crystal; space group; case; expt.; functional; surface electron affinity [eV]
SrTaF7; P21/m; (010) surface, 14.4 Å film; -; DFT-HSE06; 3.28
orthorhombic La3SbN2; Pmmn, orthorhombic; (001)-oriented surface, Sb termination above 2 La, from the bulk band edges; -; DFT-HSE06; 2.52
trigonal SrRuOsO6; P312, trigonal; (11-20)-oriented surface, 5.3 Å thin film; -; DFT-HSE06; 3.40
HfO2; C2/m; (100) surface, 10.3 Å film; HfO2 (phase not stated): surface electron affinity = 2.7 eV; DFT-PBEsol; 2.94
α-KHF2; I4/mcm; (100) surface, ending in F over KH, from the bulk band edges; -; DFT-HSE06; 0.43
triclinic Bi4O7; P-1, triclinic; (100)-oriented surface, half a plane of Bi2O2 termination above BiO2, from the bulk band edges; -; DFT-HSE06; 3.23
triclinic CdAlCl4; P-1, triclinic; 2D sheet, 2-layer stack; -; r2SCAN+D3(BJ); 3.17
GeV4S8; I-4m2; (110) surface, ending in 2 S over 2 S and 2 V, from the bulk band edges; -; DFT-r2SCAN; 5.15